With r2SCAN+rVV10, we obtain for RbSm2Ag3Se5 [Cmcm] a unit-cell volume of 1144 Å³ and a number of formula units Z of 4.
With r2SCAN, we obtain for AlNb₄C₃ MAX phase a conventional cell volume of 207.7 Å³ and a number of atoms in the cell of 16.
Calculations on In₄Se₃S [P3m1, No. 156] with PBE+D3 yield a unit cell volume of 237.3 Å³ and a number of atoms in the cell of 8.
With r2SCAN, we obtain for CsSrCl3 [Im-3] a volume of the unit cell (40 atoms) of 1438 Å³.
Calculations on ZnCdPt₂ [P4/mmm, No. 123] with PBE yield a volume of the conventional unit cell of 64.04 Å³, a number of atoms in the cell of 4 and a volume per atom of 16.01 Å³.
With r2SCAN, we obtain for La2O3 [Pbcn] a unit cell volume of 343.8 Å³, a number of atoms in the cell of 20 and a volume per atom of 17.19 Å³.
Calculations on AlAu₃Mn [P2₁/m, No. 11] with SevenNet-0 (machine-learned potential) yield a volume of the unit cell of 167.4 Å³, a number of formula units Z of 2 and a volume per atom of 16.74 Å³.
Calculations on HfV2MoO10 [Pc] with r2SCAN+rVV10 yield a unit cell volume (Z = 2) of 448.3 Å³.
With r2SCAN+rVV10, we obtain for GaMg₂Te₂I₃ [P3m1, No. 156] a conventional cell volume of 262.2 Å³, a number of atoms in the cell of 8 and a volume per atom of 32.77 Å³.
Calculations on Ga₃Ni₂ [P3̄m1, No. 164] with PBEsol yield a unit cell volume (Z = 1) of 67.48 Å³.
With r2SCAN, we obtain for AlCoZr [P6̄2m, No. 189] a volume of the unit cell (Z = 3) of 141.3 Å³ and a volume per atom of 15.70 Å³.
Calculations on GaCu₂TiLa [I4̄m2, No. 119] with r2SCAN yield a volume of the conventional unit cell of 185.7 Å³ and a number of formula units Z of 2.
Calculations on Sc₆AsSe₂S₃ [C2/m, No. 12] with r2SCAN yield a unit cell volume (24 atoms) of 456.5 Å³.
With r2SCAN, we obtain for SrPt2Ga4 [Pnma] a unit-cell volume of 511.8 Å³ and a number of formula units Z of 4.
Calculations on Sc₄C₂PS [P6̄m2, No. 187] with r2SCAN yield a cell volume of 123.8 Å³ and a number of formula units Z of 1.
Calculations on Ba2ThSe4 [Pbam] with r2SCAN+rVV10 yield a unit cell volume (14 atoms) of 474.2 Å³.
With r2SCAN, we obtain for In₂B₅N₄As₃ [Cm, No. 8] a cell volume V of 369.3 Å³, a number of atoms in the cell of 28 and a volume per atom of 13.19 Å³.
Calculations on LaPtSi2 [Cmcm] with PET-OMat-S (machine-learned potential) yield a cell volume (16 atoms) of 316.6 Å³.
With r2SCAN, we obtain for Ag₃KCs₂C₆ [C2/m, No. 12] a cell volume V of 680.9 Å³, a number of formula units Z of 2 and a volume per atom of 28.37 Å³.
Calculations on In₂PSb [R3m, No. 160] with PBEsol yield a volume of the unit cell (hexagonal axes) of 355.2 Å³ and a number of formula units Z of 3.
Calculations on NbNaO₂S [P4/mmm, No. 123] with SevenNet-0 (machine-learned potential) yield a volume of the unit cell of 79.09 Å³ and a number of formula units Z of 1.
With r2SCAN, we obtain for Be₂₁Fe₄B₃ [R3̄m, No. 166] a conventional cell volume (hexagonal axes, 168 atoms) of 1312 Å³.
Calculations on RbMg4P3 [R-3m] with PBEsol yield a unit cell volume (hexagonal axes, Z = 3) of 568.7 Å³.
Calculations on Pb₂AsVO₆ [Amm2, No. 38] with PBEsol yield a unit cell volume (Z = 2) of 307.5 Å³.
Calculations on NaPuMoO₈Se [I4̄, No. 82] with r2SCAN yield a unit-cell volume of 314.6 Å³ and a number of formula units Z of 2.
Calculations on anatase TiO₂ with PBEsol yield a unit-cell volume of 136.6 Å³ and a number of formula units Z of 4.
With PBEsol, we obtain for In5Ga3 [Fmmm] a unit cell volume of 728.6 Å³ and a number of formula units Z of 4.
Calculations on Zn₄SnCdMg₂O₈ [P1, No. 1] with SevenNet-l3i5 (machine-learned potential) yield a volume of the conventional unit cell of 218.0 Å³ and a number of atoms in the cell of 16.
With PBEsol, we obtain for Co₂MgO₃ [Imm2, No. 44] (remark: not the ground state) a unit-cell volume of 136.3 Å³, a number of atoms in the cell of 12 and a volume per atom of 11.36 Å³.
With PET-OMat-S (machine-learned potential), we obtain for WMnRh6 [P4/mmm] a volume of the unit cell (Z = 1) of 112.7 Å³.
Calculations on Cr2Hg2C [P-3m1] with r2SCAN yield a cell volume V of 75.60 Å³ and a number of atoms in the cell of 5.
With HSE06, we obtain for MoVTi₃N₅ [R3m, No. 160] a volume of the conventional unit cell (hexagonal axes, Z = 3) of 276.4 Å³ and a volume per atom of 9.214 Å³.